First-principles data

TaN on H-terminated diamond(001); r2SCAN with HSE06 band edges (remark: this method failed its lab check); electron barrier 4.55 eV; hole barrier 0.75 eV
tetragonal intermetallic ZrRuIrSn (space group I$\bar{4}$m2); DFT (r2SCAN); field gradient Vzz (Zr) -1.26 ×10²¹ V/m²; field gradient's asymmetry (Zr) 0.00; quadrupole coupling size (Zr) 5.37 MHz; highest NQR line (Zr) 1.61 MHz; field gradient's asymmetry (Ru) 0.00
monoclinic C$_{19}$H$_{13}$N (space group C2/c); r2SCAN+rVV10; mean Bader basin volume (C) 10.7 Å³; mean Bader basin volume (H) 6.3 Å³; mean Bader basin volume (N) 16.2 Å³
orthorhombic La$_{2}$BiCuSe$_{5}$ (lanthanum bismuth copper selenide) (space group Cmc2$_{1}$); r2SCAN+rVV10; bulk modulus 70 GPa
orthorhombic SrBi$_{2}$S$_{4}$ (strontium bismuth sulfide) (space group Pnma); hybrid DFT (HSE06); calculated band gap 2.18 eV
Hf$_{3}$Ge$_{2}$(100) deposited on RbBr(110); r2SCAN+rVV10; shortest distance across 2.71 Å; interface dipole 1.71 eV
trigonal NiGe$_{4}$ (nickel germanide) (space group P3$_{1}$21); DFT (LDA) (remark: doubtful: it includes the strain energy of another functional's geometry); formation energy -0.03 eV per atom
Hf2Pt2InSb (space group I-42d), holes; HSE06+SOC; Seebeck coefficient at 900 K (doping 1e+18 per cm³) 603 μV/K; Seebeck coefficient at 900 K (doping 1e+19 per cm³) 473 μV/K; Seebeck coefficient at 900 K (doping 1e+20 per cm³) 279 μV/K; Seebeck coefficient at 900 K (doping 1e+21 per cm³) 109 μV/K
rhombohedral intermetallic BaSr$_{3}$In$_{3}$ (space group R$\bar{3}$m); DFT (r2SCAN); absorption of a small sphere in water (400 to 700 nm) 30 μm²/μm³; absorption of a small sphere in water (700 to 1350 nm) 10 μm²/μm³
monoclinic Sr$_{2}$BiScO$_{6}$ (strontium bismuth scandium oxide) (space group P2$_{1}$/c), O monovacancy, site 4e at 0.25 0.71 0.04; hybrid DFT (HSE06) (remark: further charges may be stable); transition level above valence band (+2/0) 1.96 eV; transition level below conduction band (+2/0) 1.75 eV
a-Ge$_{0.09}$As$_{0.08}$Se$_{0.83}$; a learned potential; density 4.082 g/cm³; number density 31.483 atoms/nm³; mean coordination 2.262
monoclinic TlSbO$_{2}$ (space group C2/c), 121Sb Mössbauer spectrum; r2SCAN+rVV10; isomer shift against InSb (Sb) -1.51 mm/s; quadrupole coupling (Sb) 14.67 mm/s; field gradient Vzz (Sb) -33.5 ×10²¹ V/m²; field gradient's asymmetry (Sb) 0.40
Fm-3m HfN(100) on Fm-3m Cs2ZrCl6(100); r2SCAN+rVV10 with HSE06 band edges (remark: this method failed a lab check: a barrier's change between two metals on one substrate); electron barrier 0.408 eV; hole barrier 4.52 eV
Ba3CaRu2O9 (space group P63/mmc), 99Ru Mössbauer spectrum; DFT (r2SCAN); isomer shift against Ru metal (Ru) 0.09 mm/s; quadrupole coupling (Ru) -0.02 mm/s; field gradient Vzz (Ru) -0.30 ×10²¹ V/m²; field gradient's asymmetry (Ru) 0.00
trigonal PtNa$_{2}$C$_{6}$N$_{6}$ (space group P$\bar{3}$1m), +1.5% biaxial strain in the (0001) plane, other dimensions held; DFT (r2SCAN) (remark: doubtful); hole mass (harmonic mean over directions) 3.211 m_e
SrAl2S4 (space group I422); hybrid DFT (HSE06); lattice constant a 7.499 Å; lattice constant c 5.886 Å; density 2.708 g/cm³; mean distance to the nearest neighbour 2.387 Å
cubic Sc$_{4}$C$_{3}$ (scandium carbide) (space group I$\bar{4}$3d); DFT (r2SCAN); mean static permittivity 48.8; mean polar phonon 60 meV; mean phonon 43 meV
triclinic C$_{18}$H$_{24}$CdN$_{10}$O$_{6}$ (space group P$\bar{1}$), conduction electrons; r2SCAN+SOC (remark: The electrons are so heavy that they may hop rather than move in bands, which the calculation assumes); Seebeck coefficient at 300 K (doping 1e+18 per cm³) -746 μV/K; Seebeck coefficient at 300 K (doping 1e+19 per cm³) -548 μV/K; Seebeck coefficient at 300 K (doping 1e+20 per cm³) -349 μV/K; Seebeck coefficient at 300 K (doping 1e+21 per cm³) -148 μV/K
orthorhombic BrF$_{5}$ (space group Cmc2$_{1}$); PET-OMat-S+D3(BJ) (machine-learned potential) (remark: doubtful: it relaxed to a cell whose proportions differ from the given one's by over 8%); volume 15.9 Å³ per atom
trigonal BiSiTe$_{3}$ (space group P$\bar{3}$1m); r2SCAN+rVV10 and r2SCAN; electron Frohlich coupling 0.525; electron polaron binding 7.9 meV; electron polaron mass 0.27 m_e; hole Frohlich coupling 1.00; hole polaron binding 15 meV; hole polaron mass 0.85 m_e
cubic PuOs$_{4}$P$_{12}$ (plutonium osmium phosphide) (space group Im$\bar{3}$); DFT (r2SCAN); electrons per atom (filled shells, Pu 6d) 2.4; electrons per atom (filled shells, Pu 5f) 5.4; band centre from the Fermi level (filled shells, Pu 5f) -1.35 eV; electrons per atom (filled shells, Os 5d) 7.1; band centre from the Fermi level (filled shells, Os 5d) -2.66 eV; electrons per atom (filled shells, P 3p) 3.4
monoclinic PuK$_{2}$Cl$_{4}$F$_{2}$ (space group C2/m); r2SCAN+rVV10 shifted to the HSE06 gap; onset of direct absorption at 1 per μm 3.10 eV; calculated onset above band gap 0.21 eV; onset of direct absorption at 10 per μm 5.64 eV; direct absorption at 589 nm 0.00 per μm; efficiency of an ideal solar cell 0.5 μm thick by direct absorption 1.9 %
orthorhombic Zn$_{3}$MoN$_{4}$ (zinc molybdenum nitride) (space group Pmn2$_{1}$); r2SCAN shifted to the HSE06 gap; refractive index at long wavelengths 2.62; electronic permittivity 6.85; refractive index at 589 nm 2.78; birefringence at long wavelengths 0.065; birefringence at 589 nm 0.085; Abbe number 13
orthorhombic PH$_{2}$F$_{3}$ (space group Cmcm), at 1.5 GPa; rVV10 (remark: without LO-TO splitting); highest zone-center phonon frequency 2601 cm⁻¹
monoclinic LiSnSe$_{2}$ (lithium tin selenide) (space group Cm); hybrid DFT (HSE06); calculated band gap 2.07 eV
cubic IrSb$_{3}$ (iridium antimonide) (space group Im$\bar{3}$); DFT-PBEsol; longitudinal speed of sound 4.59 km/s; transverse speed of sound 2.63 km/s; Debye temperature 297 K [experiment: longitudinal speed of sound 4675 m/s (skutterudite, 298 K, ultrasonic), transverse speed of sound 2717 m/s (skutterudite, 298 K, ultrasonic), Debye temperature 303 K (skutterudite)]
orthorhombic RuPtP (ruthenium platinum phosphide) (space group Pnma); DFT (r2SCAN); mean interband ε2 from 800 to 2500 nm 32
rhombohedral BaC$_{2}$O$_{2}$N$_{2}$ (space group R$\bar{3}$c); DFT (r2SCAN); mean on site force constant (Ba) 92 N/m; mean on site force constant (C) 839 N/m; mean on site force constant (O) 375 N/m; mean on site force constant (N) 581 N/m
hexagonal intermetallic FePd$_{5}$ (space group P$\bar{6}$2m); DFT (r2SCAN); interband ε2 (3 eV) 13; interband ε2 (5 eV) 5.5
tetragonal Ba$_{4}$Sb$_{2}$O (space group I4mm); r2SCAN+rVV10; bulk modulus 37 GPa
orthorhombic intermetallic Zr$_{2}$ZnIn$_{3}$ (space group Cmmm); DFT (r2SCAN); plasma frequency 4.23 eV; rms Fermi velocity 5.91 ×10⁵ m/s; resistivity times mean free path 16.7 ×10⁻¹⁶ Ω m²; lowest plasma frequency 3.58 eV; highest plasma frequency 4.89 eV; resistivity times mean free path along best axis 12.9 ×10⁻¹⁶ Ω m²
trigonal GaAl$_{2}$P$_{3}$ (gallium aluminum phosphide) (space group P3m1); DFT (r2SCAN); lattice constant a 3.865 Å; lattice constant c 9.464 Å; density 2.938 g/cm³; mean distance to the nearest neighbour 2.365 Å; shortest distance from Al to its first shell of neighbours 2.365 Å; longest distance from Al to its first shell of neighbours 2.371 Å